DFT results

cubic aluminum nitride in F4̄3m, #216 / DFT-LDA / cell volume V (8 atoms): 81.34 Å³
Cu₄HfY in P4/mmm, #123 / r2SCAN meta-GGA / cell volume V: 96.49 Å³ / number of formula units Z: 1 / volume per atom: 16.08 Å³
Mo₃SiC in Cmcm, #63 / PET-OMAD-S (machine-learned potential) / cell volume V (Z = 4): 256.1 Å³ / volume per atom: 12.81 Å³
ZnBeTe₂ in Pna2₁, #33 / MACE-MPA-0+D3(BJ) (machine-learned potential) / unit-cell volume (Z = 4): 404.3 Å³
Ge₅S₂Te₃ in Cm, #8 / DFT (PBEsol) / cell volume V: 469.7 Å³ / number of formula units Z: 2
Ge5C3 in P-43m / r2SCAN meta-GGA / volume of the conventional unit cell (8 atoms): 115.0 Å³
Mg₄As₂O₉ in P3̄, #147 / SevenNet-0 (machine-learned potential) / conventional cell volume (Z = 2): 305.9 Å³ / volume per atom: 10.20 Å³
ZrHf₂GeO₈ in Cmmm, #65 / DFT (PBEsol) / unit cell volume: 281.3 Å³ / number of atoms in the cell: 24
Ru₂La₂Si₂B in C2/m, #12 / r2SCAN meta-GGA / unit cell volume (Z = 2): 275.0 Å³
SnInLi₆ in P6̄m2, #187 / r²SCAN+D3(BJ) / volume of the unit cell: 142.1 Å³ / number of formula units Z: 1 / volume per atom: 17.76 Å³
Na₂Zn₃Se₄O₁₂ in C2/c, #15 / DFT (PBEsol) / unit-cell volume (84 atoms): 1194 Å³
VTaC₂ in R3̄m, #166 / DFT (PBEsol) / conventional cell volume (hexagonal axes): 118.7 Å³ / number of atoms in the cell: 12